First-principles data

crystal; space group; case; theory; result
Nb3Mn8In; Cm; -; DFT (r2SCAN); "cohesion energy 4.00 eV atom⁻¹; density of states at the Fermi level 0.81 per eV per atom; bare linear specific-heat coefficient γ_b 23.0 mJ/(mol K²); crystal density 7.68 g/cc"
Zr6MnIn2; P-62m; -; DFT (r2SCAN); "E_hull 60 meV/atom; cohesion energy 4.91 eV atom⁻¹; density of states at the Fermi level 0.78 per eV per atom; bare linear specific-heat coefficient γ_b 16.56 mJ/(mol K²); crystal density 6.93 g/cc"
LaNb2Al4; I4/mmm; -; r2SCAN, harmonic; "high-to-low edge ratio of the lowest-lying vibrational band gap at the r2SCAN level (1 if no gap opens) 1.11; phonon zero-point energy computed with the r2SCAN functional 37.7 meV/atom; phonon entropy at 298 K calculated with r2SCAN 202.3 J/(mol K)"
TiPtS2Se2; P-3m1; -; PBEsol+DMFT; Sommerfeld coefficient γ 1.896 mJ/(mol K²)
Cs5IrO6; C2/m; -; DFT (r2SCAN); "E_hull 17 meV/atom; cohesion energy 3.57 eV atom⁻¹; density of states at the Fermi level 0.45 per eV per atom; bare linear specific-heat coefficient γ_b 12.7 mJ/(mol K²); crystal density 6.00 g/cc; formation energy with SOC -1.285 eV atom⁻¹"
Ni2Si; P-62m; (10-10) surface, 5.5 Å film; PBEsol+DMFT; Sommerfeld coefficient γ 5.820 mJ/(mol K²)
NaSbCl2F4; P4_2/m; -; DFT (r2SCAN); "C_V at 50 K 56.8 J/(mol K); C_V at 100 K 101.6 J/(mol K); C_V at 200 K 150.4 J/(mol K); C_V at 298 K 172.0 J/(mol K); C_V at 600 K 191.2 J/(mol K); C_V at 1000 K 196.8 J/(mol K)"
magnesium zirconate (MgZrO3); R3c; -; DFT-PBEsol; "wavenumber of the lowest-lying optical phonon at the Brillouin zone centre (negative if imaginary) 195.0 cm-1; isotropically averaged linear thermal expansion coefficient (TEC) at room temperature 7.739 ppm/°C; Grüneisen coefficient at a temperature of 300 K 1.305; molar heat capacity at constant pressure and 300 K 96.45 J/(mol K); 298.15 K entropy 84.30 J/(mol K)"